PdCsCl3 (Ibam)
functional: r2SCAN+rVV10
EFG tensor eigenvalue Vzz for Cs: 5.64 ×10²¹ V/m²
electric field gradient asymmetry η at the cesium nucleus: 0.55
unsigned quadrupole coupling constant (QCC) of Cs: 0.468 MHz
highest zero-field quadrupole resonance frequency of the Cs nuclei: 0.097 MHz

CuHf2As (P21/m)
functional: r2SCAN meta-GGA
resistivity–mean free path product along the worst axis: 34.7 ×10⁻¹⁶ Ω m²

CoTi4C2 (Cmcm)
functional: r2SCAN meta-GGA
elastic shear modulus: 120 GPa
Young's modulus: 297 GPa
lateral contraction ratio ν: 0.24
mass per unit volume: 5.30 g/cc
B: 192 GPa
Ranganathan–Ostoja-Starzewski anisotropy index: 0.08

beta-barium pentafluoroaluminate, excess electron self-trapped as a small polaron
functional: r2SCAN meta-GGA
polaron self-trapping energy: 0.78 eV
trap level below the conduction band edge: 4.89 eV
lattice deformation energy: 4.11 eV

KCsAsP2 (Fmmm)
functional: r2SCAN+rVV10
hole effective mass along the b axis: 0.56 m₀
hole effective mass along the a axis: 1.3 m₀
hole mass parallel to the c-axis: 2.8 m₀

AlGaTe2 (P-6m2)
functional: r2SCAN and r2SCAN+rVV10
remark: signs depend on the cell's orientation
r22 (ionic): -0.13 pm/V

Bi2GaLiRb2 (Ibam)
functional: r2SCAN+rVV10
hole effective mass along the a axis: 0.27 m₀
hole mass parallel to the c-axis: 0.56 m₀
hole effective mass along the b axis: 12 m₀

Cu(100) (Fm-3m)/LiCl(100) (Fm-3m)
functional: r2SCAN+rVV10 with HSE06 band edges
remark: this method failed a lab check: a barrier's change between two metals on one substrate
electron Schottky barrier: 3.47 eV
hole Schottky barrier: 4.42 eV

Sn3AuIr4La2 (P-4m2)
functional: r2SCAN meta-GGA
reflectance trough wavelength: 560 nm
reflectance R(λ_dip): 46 %

Y2Ge2O7 (P21/c)
functional: HSE06 hybrid DFT
calculated smallest direct gap: 5.89 eV

AgY2NaS4 (Imma)
functional: r2SCAN shifted to the HSE06 gap
long-wavelength refractive index: 2.36
high-frequency dielectric constant ε∞: 5.55
real part of the complex refractive index at 589 nm: 2.48
Δn(λ → ∞): 0.009
Δn at 589 nm: 0.011
Abbe value: 14

RuFeLaSrO6 (Pc)
functional: r2SCAN+U
electron occupation of the 4d subshell per ruthenium atom: 5.9
occupied Ru 4d band center relative to the valence band maximum: -3.98 eV
electron occupation of the 2p subshell per oxygen atom: 5.0
occupied O 2p band center relative to the valence band maximum: -4.02 eV

AlCoMn (I4mm)
functional: r2SCAN meta-GGA
elastic shear modulus: 82 GPa
Young's modulus: 209 GPa

AlAu3Ba (Immm)
functional: r2SCAN meta-GGA
CIE L*: 79
CIE a*: 1
CIELAB b*: 9
C*ab: 9

alpha-titanium aluminum carbide 312
functional: r2SCAN+rVV10
V/N: 12.6 A^3/atom

CoYLa2Sr (P4/mmm)
functional: r2SCAN meta-GGA
resistivity–mean free path product along the worst axis: 23.6 ×10⁻¹⁶ Ω m²